DFT results

RuIr2B2 [P-6m2, No. 187] | DFT (r2SCAN) | unit cell volume (Z = 1) 56.95 Å³
RbCrS2 [R-3m, No. 166] | r²SCAN+rVV10 | cell volume V (hexagonal axes) 255.4 Å³ | number of formula units Z 3
Pb4SnSe5 [R-3m, No. 166] | PET-OMAD-S (machine-learned potential) | unit cell volume (hexagonal axes) 840.6 Å³ | number of formula units Z 3 | volume per atom 28.02 Å³
Li2CaSiSe4 [I-42m] | r²SCAN+rVV10 | conventional cell volume 354.7 Å³ | number of formula units Z 2
GeBiSbS4 [I-4m2] | DFT (PBEsol) | volume of the conventional unit cell 323.3 Å³ | number of atoms in the cell 14
VW2N3 [Amm2, No. 38] | DFT (r2SCAN) | cell volume 116.0 Å³ | number of formula units Z 2 | volume per atom 9.665 Å³
Cd2Zn3S3Se2 [R3m] | Stillinger-Weber (force field) | volume of the unit cell (hexagonal axes, 30 atoms) 687.9 Å³ | volume per atom 22.93 Å³
double perovskite Ba2ScTaO6 [Fm-3m] | r²SCAN+D3(BJ)-ATM | volume of the conventional unit cell (40 atoms) 555.2 Å³
NbRu [P4/mmm, No. 123] | RPBE | cell volume 32.63 Å³ | number of atoms in the cell 2
C13H13NOSe [P-1, No. 2] | r²SCAN+rVV10 | volume of the unit cell (58 atoms) 555.6 Å³ | volume per atom 9.580 Å³
Hf2Ti2NiPd [Pmn21] | r²SCAN+rVV10 | unit cell volume (Z = 2) 206.8 Å³
Al2Te5 [C2/m, No. 12] | r²SCAN+rVV10 | unit cell volume 454.9 Å³ | number of atoms in the cell 14